Computed values

Ni2TeSe (Cm) by DFT-r2SCAN -> interband ε2 (3 eV) 4.0, interband ε2 (5 eV) 6.4
GeAs2 (Pbam), negative charge carriers (e⁻) by r²SCAN + SOC (remark: The undoped crystal's own electrons and holes change the coefficient by 10 μV/K or more up to 10¹⁸ per cm³ at 900 K, and the second set's often at heavier doping and lower temperature too. Those values hang on the gap, and on giving electrons and holes the same relaxation time. r2SCAN usually makes a gap too narrow. HSE06 gives these bands a gap of 1.24 eV) -> highest power factor over relaxation time (300 K) 15 ×10¹⁰ W/(m K² s), highest power factor over relaxation time (600 K) 42 ×10¹⁰ W/(m K² s), highest power factor over relaxation time (900 K) 70 ×10¹⁰ W/(m K² s)
Ga3Pb5F19 (I4cm) by DFT-r2SCAN -> electron density of states mass 2.1 m_e, effective density of conduction states at 300 K 7.6e+19 per cm³, distance to the next conduction band 0.03 eV, hole mass 8.6 m_e, hole density of states mass 8.8 m_e, effective density of valence states at 300 K 6.6e+20 per cm³
GaRbFr2F6 (Fm-3m) by DFT-r2SCAN -> lattice constant a 9.242 Å
AlIn2Zr (I4/mmm) by PET-OMat-S (machine-learned potential) -> lowest optical phonon at the zone centre (negative if imaginary) 91.28 cm⁻¹
PtPdSr4 (P4/mmm) by DFT-r2SCAN -> states at the Fermi level 0.15 per eV per atom
NpSb2O6 (C2/m) by r²SCAN+rVV10 -> magnetic moment 0.00 μB per atom
ReTe2 (P-1) by r²SCAN+rVV10 -> mean Bader basin volume (Re) 16.7 Å³, mean Bader basin volume (Te) 30.6 Å³
ThCr2Si2-type Co2BaAs2 by DFT-r2SCAN -> largest atomic moment 1.12 μB, magnetisation 0.00 T, size of the spin polarisation at Fermi level 0.00 %, lead of parallel spins over the best other order -8 meV per magnetic atom
BiAgP2S6 (P-1) by r²SCAN+rVV10 -> energy above hull 0.0 meV/atom, cohesive energy 3.48 eV/atom, density 4.33 g/cm³, formation energy with spin-orbit coupling -0.320 eV/atom
Bi2Mg4RbAs (P4/mmm) by r²SCAN+rVV10 -> volume 29.5 Å³ per atom
AgAsF6 (P-31c) by DFT-r2SCAN -> gap slope with pressure -33.0 meV/GPa, calculated gap slope with log volume 0.54 eV, calculated least direct gap slope with log volume 0.54 eV, hydrostatic bulk modulus 16.3 GPa
SrMoF6 (R-3), (0001) surface, ending in Sr over 3 F, from the bulk band edges by r²SCAN+U -> surface ionization energy 6.02 eV
CoHfBr6 (P-31c) by r²SCAN+U+rVV10 -> energy above hull 0.0 meV/atom, density 5.19 g/cm³, formation energy with spin-orbit coupling -1.237 eV/atom
W3TaN4 (Cmm2) by DFT-PBEsol -> volume 10.2 Å³ per atom
Al3FeSc2 (R-3m) by DFT-r2SCAN -> interband ε2 (3 eV) 12, interband ε2 (5 eV) 11
RuTa5 (Cmmm), under uniaxial strain of +4.5% in the [100] direction, other dimensions fixed by DFT-PBEsol -> lowest optical phonon at the zone centre (negative if imaginary) 98.92 cm⁻¹
In4PtRhSc2 (Amm2) by DFT-r2SCAN -> field gradient Vzz (Rh) -1.84 ×10²¹ V/m², field gradient's asymmetry (Rh) 0.47
Bi2InCu3 (Cmcm) by r²SCAN+rVV10 -> volume 20.0 Å³ per atom
Zr2GeC (R3m) by DFT-PBEsol -> lowest optical phonon at the zone centre (negative if imaginary) 103.1 cm⁻¹
InBiBa4O8 (Cmmm) by DFT-r2SCAN (remark: has imaginary modes; without LO-TO splitting) -> highest zone-center phonon 664 cm⁻¹
Cr2Ti3N4 (C2/m), under 4 GPa by DFT-HSE06 -> calculated band gap 0.00 eV
ZrCo6As4 (P-6m2) by DFT-r2SCAN -> states at the Fermi level per eV per atom of its element (Zr 4d) 0.35, states at the Fermi level per eV per atom of its element (Co 3d) 0.41, states at the Fermi level per eV per atom of its element (As 4s) 0.026, states at the Fermi level per eV per atom of its element (As 4p) 0.14
CuLaBaS2Se (Cmcm) by DFT-PBEsol -> lowest optical phonon at the zone centre (negative if imaginary) 42.06 cm⁻¹, mean electronic relative permittivity 6.856, long-wavelength refractive index (mean over directions) 2.618
In2GeTe (I-42d) by r²SCAN+rVV10 -> volume 32.2 Å³ per atom
BaSrAg5Al5 (Amm2) by DFT-r2SCAN -> reflectance (450 nm) 58 %, reflectance (550 nm) 59 %, reflectance (633 nm) 58 %, reflectance (650 nm) 58 %
Pu2AgRb3O9 (P-3m1) by DFT-r2SCAN -> calculated least direct gap 1.13 eV, calculated band gap with spin-orbit coupling 0.86 eV
LiNaCsAs (R3m) by B3PW91 -> calculated band gap 0.99 eV
PtPd3Ni2Hf2 (Cm) by DFT-r2SCAN -> shear modulus 93 GPa, Young's modulus 243 GPa
CrB/GaN(000-1) by r²SCAN with HSE06 band edges (remark: this method failed its lab check) -> electron barrier 0.54 eV, hole barrier 2.61 eV
GaAl2In5N8 (Cm) by r²SCAN+rVV10 -> formation energy -0.53 eV per atom
pseudowollastonite-type BaGeO3 by DFT-r2SCAN -> elastic constant (C46) 1.5 GPa